First-principles data

Q: What does r2SCAN meta-GGA give for Co3NiSi8 (Pm-3m)?
A: The lattice vibrational entropy at 50 K is 7 J/(mol K), the lattice vibrational entropy at 100 K is 41 J/(mol K), the lattice vibrational entropy at 200 K is 144 J/(mol K), the lattice vibrational entropy at 298 K is 235 J/(mol K), the lattice vibrational entropy at 600 K is 425 J/(mol K) and the lattice vibrational entropy at 1000 K is 574 J/(mol K).

Task: estimate the r2SCAN meta-GGA result for Sr2GeO4 (Ama2).
Answer: lattice vibrational entropy at 50 K 19.6 J/(mol K), lattice vibrational entropy at 100 K 57.4 J/(mol K), lattice vibrational entropy at 200 K 123.9 J/(mol K), lattice vibrational entropy at 298 K 175.7 J/(mol K), lattice vibrational entropy at 600 K 282.8 J/(mol K) and lattice vibrational entropy at 1000 K 368.2 J/(mol K)

Task: estimate the r²SCAN+rVV10 result for C8H10N2 (P2_1/c).
Answer: lattice vibrational entropy at 50 K 22 J/(mol K), lattice vibrational entropy at 100 K 60 J/(mol K), lattice vibrational entropy at 200 K 126 J/(mol K), lattice vibrational entropy at 298 K 184 J/(mol K), lattice vibrational entropy at 600 K 340 J/(mol K) and lattice vibrational entropy at 1000 K 510 J/(mol K)

Task: estimate the r2SCAN meta-GGA result for Li2Cu2O(SO4)2 (P4_2).
Answer: lattice vibrational entropy at 50 K 21 J/(mol K), lattice vibrational entropy at 100 K 74 J/(mol K), lattice vibrational entropy at 200 K 178 J/(mol K), lattice vibrational entropy at 298 K 268 J/(mol K), lattice vibrational entropy at 600 K 472 J/(mol K) and lattice vibrational entropy at 1000 K 646 J/(mol K)

Q: What does r2SCAN meta-GGA give for Sr3Ga3SbSi2O14 (P321)?
A: The lattice vibrational entropy at 50 K is 32 J/(mol K), the lattice vibrational entropy at 100 K is 122 J/(mol K), the lattice vibrational entropy at 200 K is 299 J/(mol K), the lattice vibrational entropy at 298 K is 448 J/(mol K), the lattice vibrational entropy at 600 K is 777 J/(mol K) and the lattice vibrational entropy at 1000 K is 1051 J/(mol K).

Task: estimate the r2SCAN meta-GGA result for CaIr2O6 (P-31m).
Answer: lattice vibrational entropy at 50 K 13.5 J/(mol K), lattice vibrational entropy at 100 K 44.1 J/(mol K), lattice vibrational entropy at 200 K 110.7 J/(mol K), lattice vibrational entropy at 298 K 170.1 J/(mol K), lattice vibrational entropy at 600 K 303.3 J/(mol K) and lattice vibrational entropy at 1000 K 413.1 J/(mol K)

Task: estimate the r²SCAN+rVV10 result for VSbSe3 (Pnma).
Answer: lattice vibrational entropy at 50 K 24.5 J/(mol K), lattice vibrational entropy at 100 K 68.0 J/(mol K), lattice vibrational entropy at 200 K 136.5 J/(mol K), lattice vibrational entropy at 298 K 182.5 J/(mol K), lattice vibrational entropy at 600 K 267.0 J/(mol K) and lattice vibrational entropy at 1000 K 330.5 J/(mol K)

Q: What does r²SCAN+rVV10 give for BaSe3 (P-421m)?
A: The lattice vibrational entropy at 50 K is 29.6 J/(mol K), the lattice vibrational entropy at 100 K is 74.4 J/(mol K), the lattice vibrational entropy at 200 K is 134.0 J/(mol K), the lattice vibrational entropy at 298 K is 172.0 J/(mol K), the lattice vibrational entropy at 600 K is 240.4 J/(mol K) and the lattice vibrational entropy at 1000 K is 291.2 J/(mol K).

Q: What does r2SCAN meta-GGA give for Ba2GaNbO6 (Fm-3m)?
A: The lattice vibrational entropy at 50 K is 13 J/(mol K), the lattice vibrational entropy at 100 K is 54 J/(mol K), the lattice vibrational entropy at 200 K is 145 J/(mol K), the lattice vibrational entropy at 298 K is 219 J/(mol K), the lattice vibrational entropy at 600 K is 374 J/(mol K) and the lattice vibrational entropy at 1000 K is 497 J/(mol K).

Q: What does r²SCAN+rVV10 give for SrS3 (Aea2)?
A: The lattice vibrational entropy at 50 K is 21.2 J/(mol K), the lattice vibrational entropy at 100 K is 53.2 J/(mol K), the lattice vibrational entropy at 200 K is 103.2 J/(mol K), the lattice vibrational entropy at 298 K is 137.6 J/(mol K), the lattice vibrational entropy at 600 K is 203.6 J/(mol K) and the lattice vibrational entropy at 1000 K is 253.6 J/(mol K).

Task: estimate the r2SCAN meta-GGA result for Y3SbO7 (Cmcm).
Answer: lattice vibrational entropy at 50 K 13 J/(mol K), lattice vibrational entropy at 100 K 53 J/(mol K), lattice vibrational entropy at 200 K 142 J/(mol K), lattice vibrational entropy at 298 K 219 J/(mol K), lattice vibrational entropy at 600 K 385 J/(mol K) and lattice vibrational entropy at 1000 K 519 J/(mol K)

Q: What does r2SCAN meta-GGA give for SrSi7N10 (Pc)?
A: The lattice vibrational entropy at 50 K is 14 J/(mol K), the lattice vibrational entropy at 100 K is 47 J/(mol K), the lattice vibrational entropy at 200 K is 130 J/(mol K), the lattice vibrational entropy at 298 K is 214 J/(mol K), the lattice vibrational entropy at 600 K is 436 J/(mol K) and the lattice vibrational entropy at 1000 K is 639 J/(mol K).

Task: estimate the r2SCAN meta-GGA result for Sr2Al(CO3)F5 (P2_1/c).
Answer: lattice vibrational entropy at 50 K 19 J/(mol K), lattice vibrational entropy at 100 K 68 J/(mol K), lattice vibrational entropy at 200 K 169 J/(mol K), lattice vibrational entropy at 298 K 251 J/(mol K), lattice vibrational entropy at 600 K 424 J/(mol K) and lattice vibrational entropy at 1000 K 565 J/(mol K)

Task: estimate the r²SCAN+rVV10 result for AuF2 (Cmce).
Answer: lattice vibrational entropy at 50 K 15.3 J/(mol K), lattice vibrational entropy at 100 K 37.5 J/(mol K), lattice vibrational entropy at 200 K 73.2 J/(mol K), lattice vibrational entropy at 298 K 98.7 J/(mol K), lattice vibrational entropy at 600 K 148.2 J/(mol K) and lattice vibrational entropy at 1000 K 185.7 J/(mol K)

Task: estimate the r2SCAN meta-GGA result for ordered Sn0.5Si0.5F3 (C2/c).
Answer: lattice vibrational entropy at 50 K 11.6 J/(mol K), lattice vibrational entropy at 100 K 31.2 J/(mol K), lattice vibrational entropy at 200 K 65.6 J/(mol K), lattice vibrational entropy at 298 K 94.0 J/(mol K), lattice vibrational entropy at 600 K 154.0 J/(mol K) and lattice vibrational entropy at 1000 K 202.8 J/(mol K)

Task: estimate the r2SCAN meta-GGA result for BaRhGe3 (I4mm).
Answer: lattice vibrational entropy at 50 K 21.5 J/(mol K), lattice vibrational entropy at 100 K 70.5 J/(mol K), lattice vibrational entropy at 200 K 143.0 J/(mol K), lattice vibrational entropy at 298 K 190.0 J/(mol K), lattice vibrational entropy at 600 K 275.5 J/(mol K) and lattice vibrational entropy at 1000 K 339.0 J/(mol K)